Computed values

Compound & Symmetry & Case & Functional & Remark & Result & experiment \\
\hline
AgHg2InS4 & I-42m & - & r²SCAN+rVV10 & - & hole mass (in the ab plane) 0.84 m_e; hole mass (along c) 0.48 m_e & - \\
FeO(OH) & R3m & - & r²SCAN+U+rVV10 & - & energy of formation -1.44 eV per atom & FeO(OH) (goethite (α), Pnma): formation enthalpy = -559.3 kJ/mol (298 K) \\
CaSmCuO3Cl & P4/nmm & - & r²SCAN & without LO-TO splitting & top optical phonon 574 cm⁻¹ & - \\
SnSiO3 & R-3 & electrons & r²SCAN + SOC & - & Seebeck coefficient at 600 K (doping 1e+18 per cm³) -693 μV/K; Seebeck coefficient at 600 K (doping 1e+19 per cm³) -494 μV/K; Seebeck coefficient at 600 K (doping 1e+20 per cm³) -296 μV/K; Seebeck coefficient at 600 K (doping 1e+21 per cm³) -105 μV/K & - \\
CuMg2GaS4 & I-42m & electrons & HSE06 + SOC & - & Seebeck coefficient at 900 K (doping 1e+18 per cm³) -461 μV/K; Seebeck coefficient at 900 K (doping 1e+19 per cm³) -268 μV/K; Seebeck coefficient at 900 K (doping 1e+20 per cm³) -113 μV/K & - \\
wurtzite ZnS & P63mc & +4.5% shear strain between [1-100] and [0001] & HISS & - & computed smallest direct gap 3.913 eV; energy relative to the unstrained cell 3.904 meV/atom; shear stress 1.416 GPa & unstrained ZnS (2H, P63mc): band gap = 3.91 eV (2 K, gap at Gamma) \\
F-43m AlAs(110) on P-4m2 AlInP2(112) [zincblende (110)], fit 4 & - & - & r²SCAN+rVV10 & - & work of separation 1.07 J/m²; shortest distance across 2.35 Å; interface dipole 0.01 eV & - \\
Ta3FeRu4 & Pmmm & - & r²SCAN & - & states at the Fermi level 0.46 per eV per atom & - \\